DFT results

crystal	space group	theory	result
Ca8GaAl2	C2/m	r²SCAN	magnitude of C_Q(Al) 4.61 MHz; highest-frequency Al NQR line 1.28 MHz
Na2Tl3GaI6	C2/m	r²SCAN+rVV10	magnitude of C_Q(Ga) 1.86 MHz; highest-frequency Ga NQR line 0.932 MHz
Pt2MnIn	I4/mmm	r²SCAN	magnitude of C_Q(In) 49.3 MHz; highest-frequency In NQR line 8.21 MHz
C22H26F4I2N4O2	P-1	r²SCAN+rVV10	magnitude of C_Q(I) 2014 MHz; highest-frequency I NQR line 604 MHz
Ba3GeO	Imma	r²SCAN+rVV10	magnitude of C_Q(O) 0.450 MHz; highest-frequency O NQR line 0.130 MHz
NiNb2Te2O10	P-1	r²SCAN+U	magnitude of C_Q(Nb) 61.3 MHz; highest-frequency Nb NQR line 9.78 MHz; principal component of the electric field gradient at the tellurium site -50.4 ×10²¹ V/m²; tellurium electric field gradient (EFG) asymmetry parameter 0.25
Sc12Co6Bi	Im-3	r²SCAN	magnitude of C_Q(Co) 66.4 MHz; highest-frequency Co NQR line 14.0 MHz; principal component of the electric field gradient at the bismuth site 0.00 ×10²¹ V/m²
ordered UGa1.5Al0.5	P63/mmc	r²SCAN	magnitude of C_Q(Al) 3.90 MHz; highest-frequency Al NQR line 1.17 MHz
LiAcMgSe3	P21/m	r²SCAN	magnitude of C_Q(Mg) 2.91 MHz; highest-frequency Mg NQR line 0.835 MHz; principal component of the electric field gradient at the actinium site 14.1 ×10²¹ V/m²; actinium electric field gradient (EFG) asymmetry parameter 0.72
BaMgGa3	Cmcm	r²SCAN	magnitude of C_Q(Mg) 7.81 MHz; highest-frequency Mg NQR line 2.19 MHz
LaMg8Pd4	I4/mmm	r²SCAN	magnitude of C_Q(Pd) 141 MHz; highest-frequency Pd NQR line 41.1 MHz
Cs2K4Zn2O5	C2/m	r²SCAN	magnitude of C_Q(Zn) 60.4 MHz; highest-frequency Zn NQR line 17.9 MHz
LaPd2Al10	Fmmm	r²SCAN	magnitude of C_Q(Pd) 114 MHz; highest-frequency Pd NQR line 34.3 MHz
AsIO5	Cc	r²SCAN	magnitude of C_Q(I) 1304 MHz; highest-frequency I NQR line 390 MHz
HfZn2	P63/mmc	r²SCAN	magnitude of C_Q(Zn) 10.8 MHz; highest-frequency Zn NQR line 3.25 MHz
Rb2SrP4O12	I-4	r²SCAN	magnitude of C_Q(Sr) 8.11 MHz; highest-frequency Sr NQR line 1.35 MHz; principal component of the electric field gradient at the phosphorus site -8.24 ×10²¹ V/m²; phosphorus electric field gradient (EFG) asymmetry parameter 0.59
NbMn2B4	Immm	r²SCAN	magnitude of C_Q(Mn) 22.1 MHz; highest-frequency Mn NQR line 6.38 MHz
TaNb6Mo2	C2/m	r²SCAN	magnitude of C_Q(Mo) 0.635 MHz; highest-frequency Mo NQR line 0.179 MHz
ordered CuIn0.5Al0.5SeS	P1	r²SCAN	magnitude of C_Q(Al) 1.62 MHz; highest-frequency Al NQR line 0.451 MHz
Ni2RuSe4	P-1	r²SCAN	magnitude of C_Q(Ru) 66.1 MHz; highest-frequency Ru NQR line 17.7 MHz
CaNiRh2Ga4	R-3m	r²SCAN	magnitude of C_Q(Ni) 2.46 MHz; highest-frequency Ni NQR line 1.23 MHz; principal component of the electric field gradient at the rhodium site -0.82 ×10²¹ V/m²; rhodium electric field gradient (EFG) asymmetry parameter 0.00
Pd2HfGa	Pmmn	r²SCAN	magnitude of C_Q(Hf) 358 MHz; highest-frequency Hf NQR line 74.0 MHz; principal component of the electric field gradient at the gallium site -3.14 ×10²¹ V/m²; gallium electric field gradient (EFG) asymmetry parameter 0.25; magnitude of C_Q(Ga) 13.0 MHz; highest-frequency Ga NQR line 6.56 MHz
HfZr2In3	Cmmm	r²SCAN	magnitude of C_Q(Zr) 23.1 MHz; highest-frequency Zr NQR line 6.91 MHz
ThSbTe	P4/nmm	r²SCAN+rVV10	magnitude of C_Q(Sb) 349 MHz; highest-frequency Sb NQR line 105 MHz; principal component of the electric field gradient at the tellurium site -6.81 ×10²¹ V/m²; tellurium electric field gradient (EFG) asymmetry parameter 0.00
LaMoO5	P21/c	r²SCAN	magnitude of C_Q(Mo) 3.42 MHz; highest-frequency Mo NQR line 0.950 MHz
SrCoSn3	I4mm	r²SCAN	magnitude of C_Q(Co) 12.2 MHz; highest-frequency Co NQR line 2.60 MHz